Calculated properties

Calculations on rubidium tin telluride (Rb2Sn3Te5) (C2/m, #12) with r²SCAN yield a unit-cell volume of 797.5 Å³, a number of atoms in the cell of 20 and a volume per atom of 39.88 Å³.